HSE06 + SOC predicts that negative charge carriers (e⁻) in monoclinic ScWN<sub>3</sub> [P2<sub>1</sub>/m, monoclinic] has a highest power factor over relaxation time (with a coefficient of at least 100 microvolt per K, 300 K) of 3.7 ×10¹⁰ W/(m K² s) and a highest power factor over relaxation time (with a coefficient of at least 100 microvolt per K, 600 K) of 20 ×10¹⁰ W/(m K² s).
r²SCAN shifted to the HSE06 gap predicts that orthorhombic SnP<sub>2</sub>N<sub>4</sub> [Cmm2, orthorhombic] has a refractive index at long wavelengths of 2.21, an electronic permittivity of 4.86, a refractive index at 589 nm of 2.29, a birefringence at long wavelengths of 0.037, a birefringence at 589 nm of 0.048 and a Abbe number of 18.
r²SCAN with HSE06 band edges predicts that a Cr substitutional on W in triclinic Ag<sub>2</sub>W<sub>2</sub>O<sub>7</sub> [P-1, triclinic] (2i site at (0.23, 0.25, 0.72)) has a zero phonon line (hole capture at charge -1) of 1.44 eV, a relaxation energy (hole capture at charge -1) of 0.46 eV, a mean phonon energy (hole capture at charge -1) of 69 meV, a classical barrier to nonradiative capture (hole capture at charge -1) of 0.52 eV, an emission peak if radiative (hole capture at charge -1) of 0.98 eV and an emission width at 300 K (hole capture at charge -1) of 0.45 eV.
r²SCAN and r²SCAN+rVV10 gives BaAg2GeSeS3 [P1] (remark: signs depend on the cell's orientation) a Pockels coefficient (r12) of -0.54 pm/V, a Pockels coefficient (r42) of -0.42 pm/V, a Pockels coefficient (r41) of 0.41 pm/V, a Pockels coefficient (r33) of 0.36 pm/V, a Pockels coefficient (r63) of -0.10 pm/V and a Pockels coefficient (r61) of 0.04 pm/V.
DFT-r2SCAN gives BaPtH3 [C2/c] an electronic permittivity by r2SCAN of 6.67.
PET-MAD-S 1.6 (machine-learned potential) gives orthorhombic Ag<sub>2</sub>HgGeSe<sub>2</sub>Te<sub>2</sub> [Fmm2, orthorhombic] (remark: without LO-TO splitting) a highest zone-center phonon of 234 cm-1.
r²SCAN+rVV10 with HSE06 band edges predicts that a vacant Se site in layered monoclinic GeSe<sub>2</sub> (4e site at (0.17, 0.02, 0.19), most favorable growth conditions for the defect) (remark: further charges may be stable) has a formation energy with Fermi level in mid gap of 0.98 eV.
DFT-r2SCAN gives hexagonal LuSc<sub>3</sub>B<sub>8</sub> [P6/mmm, hexagonal] a volume of 10.3 Å³/atom.
DFT-r2SCAN gives tetragonal KNaCdSnS<sub>4</sub> [I-4, tetragonal] a mean electronic relative permittivity of 4.308, a long-wavelength refractive index (mean over directions) of 2.076 and a birefringence (extraordinary less ordinary index) of -0.073.
DFT-HSE06 predicts that RbCsMgBrCl3 [I4mm] (+2% biaxial strain in the (001) plane) has a lowest optical phonon at the zone centre (negative if imaginary) of 44.52 cm⁻¹.
r²SCAN+rVV10 gives monoclinic C<sub>4</sub>H<sub>21</sub>NO<sub>6</sub> [P2<sub>1</sub>/m, monoclinic] an elastic constant (C11) of 21.3 GPa, an elastic constant (C12) of 8.7 GPa, an elastic constant (C13) of 10.7 GPa, an elastic constant (C22) of 32.6 GPa, an elastic constant (C23) of 11.3 GPa and an elastic constant (C33) of 29.9 GPa.
DD-r²SCANH with spin-orbit coupling gives monoclinic FeAsTe [P2<sub>1</sub>/c, monoclinic] an excess of the least direct gap over the band gap by DD-r2SCANH of 0.00 eV.
r²SCAN+rVV10 predicts that orthorhombic Y<sub>7</sub>PdSe<sub>5</sub> [Cmcm, orthorhombic] has a states at the Fermi level per eV per atom of its element (Y 4d) of 0.66, a states at the Fermi level per eV per atom of its element (Pd 4d) of 0.15 and a states at the Fermi level per eV per atom of its element (Se 4p) of 0.068.
r²SCAN+U predicts that monoclinic YNi<sub>2</sub>PaO<sub>6</sub> [P2<sub>1</sub>/c, monoclinic] has an electrons per atom (filled shells, Y 4d) of 1.2, a band centre from the valence band top (filled shells, Y 4d) of -2.84 eV, an electrons per atom (filled shells, Ni 3d) of 8.2, a band centre from the valence band top (filled shells, Ni 3d) of -2.95 eV, an electrons per atom (filled shells, Pa 6d) of 1.6 and a band centre from the valence band top (filled shells, Pa 6d) of -3.41 eV.
DFT-r2SCAN predicts that hexagonal Hf<sub>6</sub>FeIn<sub>2</sub> [P-62m, hexagonal] has an electrons per atom (filled shells, In 5p) of 2.5 and a band centre from the Fermi level (filled shells, In 5p) of -2.39 eV.
TM predicts that cubic Ba<sub>2</sub>PtNiS<sub>6</sub> [Fm-3m, cubic] (P = 2 GPa) has a volume of 20.4 Å³/atom.